With r2SCAN + spin-orbit coupling, we obtain for hole carriers in triclinic BaCaAs<sub>2</sub>O<sub>7</sub> (P-1) (remark: The holes are so heavy that they may hop rather than move in bands, which the calculation assumes) a Seebeck coefficient (1e+18 cm⁻³ doping, 600 K) of 802 μV K⁻¹, a Seebeck coefficient (1e+19 cm⁻³ doping, 600 K) of 604 μV K⁻¹, a Seebeck coefficient (1e+20 cm⁻³ doping, 600 K) of 405 μV K⁻¹ and a Seebeck coefficient (1e+21 cm⁻³ doping, 600 K) of 206 μV K⁻¹. Calculations on RhInBr6 (C2) with HSE06+D3 yield an average distance from the In site to its 6 nearest neighbors of 2.682 Å. With r2SCAN + spin-orbit coupling, we obtain for hole carriers in huntite-type thulium aluminium borate (remark: The holes are so heavy that they may hop rather than move in bands, which the calculation assumes) a maximum S²σ/τ at 300 K of 2.8 ×10¹⁰ W/(m K² s), a maximum S²σ/τ at 600 K of 5.4 ×10¹⁰ W/(m K² s) and a maximum S²σ/τ at 900 K of 9.5 ×10¹⁰ W/(m K² s). With r2SCAN meta-GGA, we obtain for monoclinic CaPtAs<sub>2</sub>O<sub>8</sub> (C2/m) a minimum optical phonon frequency ω<sub>min</sub> at the Γ point (imaginary modes negative) of 52.87 cm-1, a mean high-frequency relative permittivity of 3.961 and a zero-frequency electronic refractive index (directional average) of 1.990. Calculations on Co3Pt8 (C2/m) with GGA-PBEsol yield an E<sub>f</sub> of -0.1 eV per atom. With HSE06 hybrid DFT, we obtain for monoclinic thallium copper bromide Tl<sub>2</sub>Cu<sub>3</sub>Br<sub>8</sub> (C2/m) a size of the largest magnetic moment inside any copper atomic sphere of 0.57 μB and a size of the largest magnetic moment inside any bromine atomic sphere of 0.11 μB. With r2SCAN+rVV10, we obtain for rhombohedral zirconium silver arsenide ZrAg<sub>4</sub>As<sub>3</sub> (R-3m) a total magnetic moment per atom of 0.0 μB/atom. Calculations on hexagonal Mo<sub>5</sub>Ge<sub>3</sub>C (P6<sub>3</sub>/mcm) with r2SCAN meta-GGA yield a color coordinate L* of 77, a CIELAB a* (+ red, − green) of 2, a b* value of 3 and a chroma C* of 4.